Calculated properties

Formula & Space group & Theory & Result \\
\hline
Mg2ZrZn6 & P6/mmm & r²SCAN+D3(BJ)-ATM & cell volume V (Z = 1) 147.2 Å³ \\
hexagonal KHgAs & P6_3/mmc, no. 194 & HSE06 & volume of the conventional unit cell (Z = 2) 183.1 Å³ \\